Simulation summary

PET-OMat-S+D3(BJ) (machine-learned potential) run on ordered Hf₀.₇₅Zr₀.₂₅S₂ (space group C2/m, monoclinic) finished: energy per atom referenced to the R3̄m atomic arrangement = -0.005 meV per atom